When the Mn-Fe-Al compound MnFeAl [#129] is calculated with PET-OMat-S (machine-learned potential), the atomic volume is 11.8 Å³ per atom.
When CuV2O6 [P-1] is calculated with spin-polarised G0W0 from HSE06, the energy of the lowest unoccupied d state relative to the CBM (G0W0 on HSE06) is 0.00 eV.
When negative charge carriers (e⁻) in ordered W0.25Mo0.75Te1.5Se0.5 [#187] is calculated with r²SCAN + SOC (remark: The undoped crystal's own electrons and holes change the coefficient by 10 μV/K or more up to 10¹⁸ per cm³ at 600 K and up to 10¹⁹ at 900 K, and the second set's often at heavier doping and lower temperature too. Those values hang on the gap, and on giving electrons and holes the same relaxation time. r2SCAN usually makes a gap too narrow), the absolute Seebeck coefficient S(T = 900 K) at doping level N = 1e+18 cm⁻³ is -151 μV K⁻¹, the absolute Seebeck coefficient S(T = 900 K) at doping level N = 1e+19 cm⁻³ is -209 μV K⁻¹ and the absolute Seebeck coefficient S(T = 900 K) at doping level N = 1e+20 cm⁻³ is -153 μV K⁻¹.
We ran DFT-r2SCAN on Th2N2Se [#164] and found that its electronic contribution to the dielectric constant is 7.39, its ionic part of the relative permittivity is 14.1, its real part of the refractive index is 2.72, its n_max − n_min is 0.042, its electronic zero-frequency reflectivity R(0) is 0.213 and its electronic polarisability is 16.5 Å³ per formula unit.
We ran r²SCAN+rVV10 on Pm-3m CuAu3(100) on Cmc21 SrBi2Ta2O9(100) and found that its shortest film–substrate distance is 1.93 Å and its interfacial dipole shift is -0.71 eV.
We ran DFT-r2SCAN on the terbium protactinium molybdenum oxide TbPaMoO6 [#102] (remark: 4f levels left out) and found that its energy above the hull (EAH) is 204 meV/atom, its D_calc is 7.68 g/cm^3 and its total magnetic moment μ_tot excluding 4f electrons is 2 μB per formula unit.
When the (001) surface of NaCrF6 [Fm-3m] (4.1 Å film) is calculated with DFT-PBEsol, the surface energy σ is 0.09 J m-2.
When CsCO2N6 [P21/c] is calculated with DFT-r2SCAN, the electron density-of-states effective mass is 19 m_e, the electron effective density of states (Nc) at 300 K is 2e+21 per cm³, the CB1–CB2 separation is 0.00 eV, the valence-band hole effective mass is 5.9 m_e, the density-of-states mass md* for holes is 7.8 m_e and the valence-band effective DOS at 300 K is 5.4e+20 per cm³.
We ran PET-MAD-S 1.6 (machine-learned potential) on Sc2InSe [R-3m] and found that its bulk modulus K is 73 GPa.
We ran DFT-r2SCAN on PtAgIn4 [P4/mmm] and found that its R at λ = 450 nm is 76 %, its R at λ = 550 nm is 63 %, its R at λ = 633 nm is 60 % and its R at λ = 650 nm is 61 %.
We ran r²SCAN+D4 on the yttrium bismuth iodide Y3Bi2I2 [#166] and found that its formation energy per atom is -1.31 eV/atom.
When a Ga atom occupying an Al lattice site in Ag-Al compound Ag7Al [#225] (1 of 4 replaced) is calculated with DFT-HSE06 (remark: doubtful), the density of electronic states g(E) within roughly 0.4 eV on either side of the Fermi level is 0.203 states/eV per atom.